DFT results

Calculations on SrZrO3 (P4/mbm) with r2SCAN yield an electron mass (in the ab plane) of 0.73 m_e and an electron mass (along c) of 0.39 m_e.
With r2SCAN+U+rVV10, we obtain for trigonal ZrVBr6 (P-31m, trigonal) an electron mass (in the ab plane) of 13 m_e and an electron mass (along c) of 0.61 m_e.
With r2SCAN+rVV10, we obtain for C8H14N2O2 (P-1) an electron mass (at 16° from [110]) of 5.9 m_e, an electron mass (at 19° from the normal to the ab plane) of 11 m_e and an electron mass (at 11° from [1−10]) of 24 m_e.
Calculations on monoclinic Cs2NaCrO4 (P21, monoclinic) with r2SCAN+U yield an electron mass (along b) of 13 m_e, an electron mass (at 3° from the normal to the bc plane) of 14 m_e and an electron mass (at 3° from c) of 22 m_e.
Calculations on K2PbHgF8 (P2/m) with r2SCAN yield an electron mass (at 6° from the normal to the bc plane) of 0.93 m_e, an electron mass (at 6° from c) of 1.2 m_e and an electron mass (along b) of 1.3 m_e.
With r2SCAN+rVV10, we obtain for TlMnSbS3 (P21/m) an electron mass (along b) of 0.24 m_e, an electron mass (at 6° from the normal to the bc plane) of 1.4 m_e and an electron mass (at 6° from c) of 5.3 m_e.
Calculations on MgGa2I8 (C2/m) with r2SCAN+rVV10 yield an electron mass (along a) of 0.38 m_e, an electron mass (along b) of 0.51 m_e and an electron mass (along c) of 2.2 m_e.
With r2SCAN+rVV10, we obtain for monoclinic K2PmBiSe4 (P2/m, monoclinic) an electron mass (along b) of 0.18 m_e, an electron mass (at 4° from the normal to the bc plane) of 0.57 m_e and an electron mass (at 4° from c) of 1.1 m_e.
With r2SCAN, we obtain for triclinic Ba2(Se2O5)(SeO3) (P-1, triclinic) an electron mass (at 4° from [101]) of 1.5 m_e, an electron mass (at 9° from [110]) of 12 m_e and an electron mass (at 16° from [1−1−1]) of 18 m_e.
Calculations on chalcopyrite CuFeS2 with r2SCAN yield an electron mass (in the ab plane) of 1.8 m_e and an electron mass (along c) of 1.4 m_e.
With r2SCAN+U, we obtain for VPO4·2H2O (P21/c) an electron mass (at 5° from c) of 6.2 m_e, an electron mass (along b) of 7.1 m_e and an electron mass (at 5° from the normal to the bc plane) of 17 m_e.
Calculations on monoclinic C6H18O8P2Zn (C2/c, monoclinic) with r2SCAN+rVV10 yield an electron mass (along b) of 0.93 m_e, an electron mass (at 3° from c) of 0.95 m_e and an electron mass (at 3° from the normal to the bc plane) of 7.5 m_e.
Calculations on monoclinic Se3S2 (Cc, monoclinic) with r2SCAN+rVV10 yield an electron mass (at 8° from the normal to the bc plane) of 0.50 m_e, an electron mass (at 8° from c) of 2.0 m_e and an electron mass (along b) of 4.5 m_e.
Calculations on RbSnBrCl2 (P21/m) with r2SCAN+rVV10 yield an electron mass (at 6° from a) of 0.70 m_e, an electron mass (along b) of 2.6 m_e and an electron mass (at 6° from the normal to the ab plane) of 3.9 m_e.
Calculations on trigonal AlSiAsS (P3m1, trigonal) with r2SCAN+rVV10 yield an electron mass (in the ab plane) of 0.64 m_e and an electron mass (along c) of 0.45 m_e.
With r2SCAN, we obtain for orthorhombic RbTiNbO5 (Pnma, orthorhombic) an electron mass (along b) of 0.73 m_e and an electron mass (along a) of 1.9 m_e.